[rVV10] VZr2Se3S3 [P1]: E_mix (ref. VZr2S6 and VZr2Se6, both P-31m) = 0.379 meV per atom, Poisson's ratio from the Hill-averaged bulk and shear moduli = 0.255